Calculated properties

Ga₅N₂As₂Sb (#160), (0001) plane strained biaxially by +2%, remaining dimensions unchanged
functional: SevenNet-0 (machine-learned potential)
softest optical mode frequency at q = 0 (negative if unstable): 29.81 cm^-1

ZrS₃ (zirconium trisulfide) (#11), [100] axis strained uniaxially by -1%
functional: GFN1-xTB (tight binding)
remark: doubtful: it relaxed to a cell whose proportions differ from the given one's by over 8%
softest optical mode frequency at q = 0 (negative if unstable): 78.26 cm^-1

La₃SnO (#221), (001) in-plane biaxial strain of +1.6%
functional: DFT (PBEsol)
softest optical mode frequency at q = 0 (negative if unstable): 90.63 cm^-1

CoPtAl2 (Pmc21)
functional: DFT (PBEsol)
softest optical mode frequency at q = 0 (negative if unstable): 65.44 cm^-1
λ_e-ph: 0.313
average distance an electron travels between collisions at 300 K: 7.035 nm

Bi₂SeO₆ (#68)
functional: SevenNet-0 (machine-learned potential)
softest optical mode frequency at q = 0 (negative if unstable): 38.34 cm^-1

FrK₂F₃ (#164), [0001] axis strained uniaxially by -1.2%
functional: SG4
softest optical mode frequency at q = 0 (negative if unstable): 49.56 cm^-1
mean electronic dielectric constant ε_∞: 2.253
directionally averaged long-wavelength refractive index: 1.501
birefringence (n_e − n_o): -0.036

Al₆AsPS₄ (#12)
functional: DFT (r2SCAN)
softest optical mode frequency at q = 0 (negative if unstable): 57.34 cm^-1

HfSnS₂Te₂ (#156)
functional: rVV10
softest optical mode frequency at q = 0 (negative if unstable): 22.33 cm^-1

VNIF₃ (#2)
functional: HSE06+D3(BJ)
softest optical mode frequency at q = 0 (negative if unstable): 48.86 cm^-1

TiFe₂In (#123)
functional: rVV10
softest optical mode frequency at q = 0 (negative if unstable): 115.4 cm^-1

KGaPH (P3m1)
functional: PET-MAD-S 1.6 (machine-learned potential)
softest optical mode frequency at q = 0 (negative if unstable): 115.9 cm^-1

BaSnF6 (R-3m), -2% uniaxial strain along [11-20]
functional: DFT (PBEsol)
softest optical mode frequency at q = 0 (negative if unstable): -46.93 cm^-1
mean electronic dielectric constant ε_∞: 2.439
directionally averaged long-wavelength refractive index: 1.562

SrO₂ (strontium peroxide) (#63)
functional: PBEsol+D3
remark: doubtful: it relaxed to a cell whose proportions differ from the given one's by over 8%
softest optical mode frequency at q = 0 (negative if unstable): 64.01 cm^-1

Au₂GeSe₃ (#44)
functional: PET-MAD-S 1.6 (machine-learned potential)
softest optical mode frequency at q = 0 (negative if unstable): 24.61 cm^-1

ZnAl2SnN4 (I-4)
functional: DFT (PBEsol)
softest optical mode frequency at q = 0 (negative if unstable): 167.1 cm^-1
mean electronic dielectric constant ε_∞: 5.806
directionally averaged long-wavelength refractive index: 2.410

V3Se2 (I4/mmm), on the lattice of V3Te2
functional: r2SCAN+D3(BJ)
softest optical mode frequency at q = 0 (negative if unstable): 29.74 cm^-1